First-principles data

Calculations on C7H7LaN2O8 [P-1] with r2SCAN+rVV10 yield an energy above hull of 149 meV/atom, a cohesive energy of 5.30 eV/atom and a density of 2.49 g/cm³.
Calculations on SrFe3P3O12 [Imma] with r2SCAN+U yield an energy above hull of 0.0 meV/atom and a density of 3.88 g/cm³.
With DFT-r2SCAN, we obtain for Cu2Nd2Ba4O9 [P-4n2] (remark: 4f levels left out) an energy above hull of 0.0 meV/atom, a density of 6.63 g/cm³ and a net moment without 4f moments of 0.00 μB per formula unit.
With r2SCAN+U, we obtain for UHgBr6 [P-1] an energy above hull of 49 meV/atom and a density of 5.60 g/cm³.
With DFT-r2SCAN, we obtain for Ca3SiN3F [C2/c] an energy above hull of 0.0 meV/atom, a cohesive energy of 5.18 eV/atom and a density of 3.18 g/cm³.
With r2SCAN+rVV10, we obtain for ZrY2S5 [Cmcm] an energy above hull of 120 meV/atom, a cohesive energy of 5.85 eV/atom and a density of 3.32 g/cm³.
Calculations on HfCrSr2O6 [I4/m] with r2SCAN+U yield an energy above hull of 27 meV/atom, a density of 6.73 g/cm³ and a formation energy with spin-orbit coupling of -3.175 eV/atom.
Calculations on Cu3(TeO3)Cl3 [P-1] with r2SCAN+U yield an energy above hull of 0.0 meV/atom, a density of 4.49 g/cm³ and a formation energy with spin-orbit coupling of -0.896 eV/atom.
With DFT-r2SCAN, we obtain for Zr3HgRb2O8 [R3m] an energy above hull of 83 meV/atom, a cohesive energy of 5.72 eV/atom, a density of 5.05 g/cm³ and a formation energy with spin-orbit coupling of -2.740 eV/atom.
Calculations on IrRhTi2As2 [Pm] with DFT-r2SCAN yield an energy above hull of 0.0 meV/atom, a cohesive energy of 5.60 eV/atom, a density of 8.84 g/cm³ and a formation energy with spin-orbit coupling of -0.984 eV/atom.
Calculations on InNaCs2I4 [P2/m] with r2SCAN+rVV10 yield an energy above hull of 67 meV/atom, a cohesive energy of 2.73 eV/atom, a density of 4.11 g/cm³ and a formation energy with spin-orbit coupling of -1.318 eV/atom.
Calculations on ZrAgSi2O7 [C2] with DFT-r2SCAN yield an energy above hull of 72 meV/atom, a cohesive energy of 6.08 eV/atom and a density of 4.49 g/cm³.
With r2SCAN+U, we obtain for V3O5F [P-1] an energy above hull of 35 meV/atom and a density of 4.55 g/cm³.
With r2SCAN+U, we obtain for PbCo3P4O14 [P2_1/c] an energy above hull of 0.0 meV/atom, a density of 4.71 g/cm³ and a formation energy with spin-orbit coupling of -2.156 eV/atom.
Calculations on BaAgSe2O8 [P-1] with DFT-r2SCAN yield an energy above hull of 46 meV/atom, a cohesive energy of 3.86 eV/atom and a density of 4.99 g/cm³.
With r2SCAN+U, we obtain for MnCu2O4 [Fdd2] an energy above hull of 210 meV/atom and a density of 5.26 g/cm³.